Calculated properties

We ran DFT-PBEsol on tetragonal Mo4Cr3 (space group I4/mmm, tetragonal) and found that its unit cell volume (14 atoms) is 191.0 Å³ and its volume per atom is 13.64 Å³.
When monoclinic HfV3O8 (space group P2/m, monoclinic) is calculated with PET-OMat-S (machine-learned potential), the volume of the unit cell is 131.1 Å³ and the number of atoms in the cell is 12.
When Na2PuO2Cl4 (space group C2/m) is calculated with DFT-r2SCAN, the unit-cell volume (18 atoms) is 418.9 Å³ and the volume per atom is 23.27 Å³.
When trigonal MgCdS2 (space group P3m1, trigonal) is calculated with DFT-PBEsol, the volume of the unit cell is 94.65 Å³ and the number of formula units Z is 1.
We ran optB86b-vdW on gallium mononitride and found that its unit-cell volume is 46.36 Å³ and its number of formula units Z is 2.
When monoclinic lanthanum oxysulphate (space group C2/c, monoclinic) is calculated with revTPSS, the unit cell volume (Z = 4) is 495.4 Å³ and the volume per atom is 13.76 Å³.
When Mg4ZnS3Se2 (space group R3m) is calculated with r2SCAN+SOC, the unit cell volume (hexagonal axes) is 702.1 Å³ and the number of formula units Z is 3.
We ran DFT-r2SCAN on tetragonal V3Te2 (space group I4/mmm, tetragonal) and found that its volume of the unit cell is 209.7 Å³ and its number of atoms in the cell is 10.